Calculated properties

* Y2RhPt (Amm2, #38): r²SCAN interband ε2 (0.5 eV) 35, interband ε2 (0.75 eV) 22, interband ε2 (1 eV) 20, interband ε2 (1.25 eV) 27, interband ε2 (1.5 eV) 27, interband ε2 (2 eV) 22